{"compound": "Au₆Ge₃Sr", "space_group": "No. 146", "method": "r2SCAN", "hull distance [meV per atom]": 100, "cohesive energy per atom [eV per atom]": 3.59, "DOS at E_F [per eV per atom]": 0.41, "Sommerfeld parameter γ from the bare DOS at E_F [mJ/(mol K²)]": 9.7, "calculated density [g cm⁻³]": 11.46, "formation energy per atom including spin-orbit coupling [eV per atom]": -0.196}
{"compound": "SrSn3", "space_group": "P4mm", "method": "r2SCAN", "hull distance [meV per atom]": 53, "cohesive energy per atom [eV per atom]": 3.29, "DOS at E_F [per eV per atom]": 0.25, "Sommerfeld parameter γ from the bare DOS at E_F [mJ/(mol K²)]": 2.36, "calculated density [g cm⁻³]": 6.13, "formation energy per atom including spin-orbit coupling [eV per atom]": -0.400}
{"compound": "CrP₂V", "space_group": "No. 164", "method": "r2SCAN", "hull distance [meV per atom]": 0.0, "cohesive energy per atom [eV per atom]": 4.48, "DOS at E_F [per eV per atom]": 0.16, "Sommerfeld parameter γ from the bare DOS at E_F [mJ/(mol K²)]": 1.48, "calculated density [g cm⁻³]": 4.84}
{"compound": "HfRh₂Sc₂", "space_group": "No. 164", "method": "PBEsol+DMFT", "γ [mJ/(mol K²)]": 7.150}
{"compound": "AlFe₂Ti", "space_group": "No. 123", "system": "-2.25% biaxial strain parallel to (100)", "method": "PBEsol+DMFT", "γ [mJ/(mol K²)]": 16.032}
{"compound": "Al₂AuY₂", "space_group": "No. 127", "method": "r2SCAN", "hull distance [meV per atom]": 85, "cohesive energy per atom [eV per atom]": 4.42, "DOS at E_F [per eV per atom]": 0.66, "Sommerfeld parameter γ from the bare DOS at E_F [mJ/(mol K²)]": 7.80, "calculated density [g cm⁻³]": 6.46, "formation energy per atom including spin-orbit coupling [eV per atom]": -0.664}
{"compound": "Bi₃Ca₃Rh", "space_group": "No. 12", "method": "r2SCAN+rVV10", "hull distance [meV per atom]": 88, "cohesive energy per atom [eV per atom]": 3.63, "DOS at E_F [per eV per atom]": 0.53, "Sommerfeld parameter γ from the bare DOS at E_F [mJ/(mol K²)]": 8.75, "calculated density [g cm⁻³]": 7.20, "formation energy per atom including spin-orbit coupling [eV per atom]": -0.732}
{"compound": "BiF₄Li", "space_group": "No. 88", "method": "r2SCAN", "lattice vibrational entropy at 50 K [J/(mol K)]": 15.6, "lattice vibrational entropy at 100 K [J/(mol K)]": 48.6, "lattice vibrational entropy at 200 K [J/(mol K)]": 112.2, "lattice vibrational entropy at 298 K [J/(mol K)]": 161.4, "lattice vibrational entropy at 600 K [J/(mol K)]": 258.6, "lattice vibrational entropy at 1000 K [J/(mol K)]": 333.0}